Simulation summary

Q: What does r²SCAN give for tetragonal Y8Al in I4/mmm?
A: The bulk modulus is 40 GPa.

Q: What does GGA-PBEsol give for tetragonal Cs2Ba2PAs in P4mm?
A: The bulk modulus is 15 GPa.

Q: What does r²SCAN give for monoclinic Na3Ti14N18 in C2/m?
A: The bulk modulus is 224 GPa.

Task: estimate the r²SCAN result for Mg6ZnFe17O31N in P1.
Answer: bulk modulus 178 GPa

Task: estimate the r²SCAN result for Nb3Mo2 in I4/mmm.
Answer: bulk modulus 213 GPa

Task: estimate the HISS result for cubic MgCu4Bi in F-43m.
Answer: bulk modulus 87 GPa

Task: estimate the SevenNet-0 (machine-learned potential) result for cubic ScZrF6 in Fm-3m.
Answer: bulk modulus 72 GPa

Task: estimate the GGA-PBEsol result for hexagonal Mo3GaC2 in P6_3/mmc.
Answer: bulk modulus 238 GPa

Q: What does PET-OMat-S (machine-learned potential) give for monoclinic V2CuGa in P2_1/m?
A: The bulk modulus is 136 GPa.

Q: What does r²SCAN give for Ti3Ni4 in R-3?
A: The bulk modulus is 181 GPa.

Q: What does r²SCAN give for orthorhombic CrNiB3 in Cmcm?
A: The bulk modulus is 256 GPa.

Q: What does r²SCAN give for Mg6Se5S in C2/m?
A: The bulk modulus is 68 GPa.

Q: What does r²SCAN+U give for monoclinic Fe3O2F4 in C2?
A: The bulk modulus is 143 GPa.

Q: What does MACE-MPA-0 (machine-learned potential) give for Ti3N2O in C2/m?
A: The bulk modulus is 217 GPa.

Q: What does r²SCAN+rVV10 give for orthorhombic RbAgMgSe2 in Cmme?
A: The bulk modulus is 23 GPa.

Task: estimate the r²SCAN+rVV10 result for orthorhombic Zr3Bi2Sb in Cmcm.
Answer: bulk modulus 97 GPa